compound, symmetry, method, average Bader charge of Sr [e], average Bader charge of Co [e], average Bader charge of Ir [e], average Bader charge of O [e]
Sr2CoIrO6, No. 2, r2SCAN+U, 1.64, 1.49, 2.23, -1.17